{"formula": "Al₂Sr₃As₃P", "sg": "C2, no. 5", "xc": "PBEsol", "unit cell volume (Z = 4) [Å³]": 926.9}
{"formula": "BiLiO₃", "sg": "R3̄c, no. 167", "xc": "PBEsol", "unit cell volume (hexagonal axes, Z = 6) [Å³]": 358.5, "volume per atom [Å³]": 11.95}
{"formula": "HgMgS₂", "sg": "R3m, no. 160", "xc": "LDA", "unit cell volume (hexagonal axes) [Å³]": 279.8, "number of formula units Z": 3}
{"formula": "NpBaO₃", "sg": "Pnma, no. 62", "xc": "r2SCAN+U", "unit cell volume (Z = 4) [Å³]": 342.2}